First-principles data

At the HSE level, Ca₂PbSe₃ (No. 164) shows a calculated Eg (direct) of 2.354 eV and a hole conductivity effective mass (directional harmonic mean) of 0.361 m₀.
According to r²SCAN, recoil-free γ-ray resonance absorption by tin-119 in DyPdSn (No. 62) has a Sn Mössbauer isomer shift with respect to CaSnO₃ or SnO₂ of 1.66 mm/s, a quadrupolar splitting for Sn of -0.97 mm/s, an electric field gradient Vzz at Sn of 11.7 ×10²¹ V/m² and a quadrupole asymmetry parameter for tin of 0.00.
At the r²SCAN level, Na5CoO2Te (P4/mmm) shows a conduction-band effective mass parallel to the ab plane of 0.66 m₀ and a conduction-band effective mass along c of 1.1 m₀.
According to r²SCAN, Ca₃BN₃ (No. 123) (at 600 K) has a force from third-order IFCs as % of that from second-order IFCs at classical thermal displacements of 24, a 100 × τ_4ph⁻¹/τ_total⁻¹ for heat-carrying modes of 26 and a Wigner coherence term as a percentage of total κL of 8.
At the r²SCAN+U with independent particles and r²SCAN+U's gap, where absorption reaches 1 per μm level, MgV2O5 (Cmcm) (remark: by direct transitions alone, 0.17 eV above the indirect gap) shows a photon energy at α = 1 × 10⁴ cm⁻¹ of 2.42 eV.
According to r²SCAN, Ca₄HoO(BO₃)₃ (No. 8) has a D_calc of 3.88 g/cm3 and an E_hull (compound itself excluded from the hull) of 5 meV atom⁻¹.
At the r²SCAN+rVV10 level, La2O2Se (P-3m1) shows a D_calc of 6.27 g/cm3, an E_hull (compound itself excluded from the hull) of -113 meV atom⁻¹ and a cohesion energy of 6.80 eV atom⁻¹.
At the r²SCAN level, MgHfO₃ (No. 161) shows a per-axis u_rms of O at T = 0 K of 5.2 pm, a per-axis u_rms of O at T = 300 K of 7.0 pm, a per-axis u_rms of Mg at T = 0 K of 4.9 pm, a per-axis u_rms of Mg at T = 300 K of 7.1 pm, a per-axis u_rms of Hf at T = 0 K of 2.7 pm and a per-axis u_rms of Hf at T = 300 K of 5.4 pm.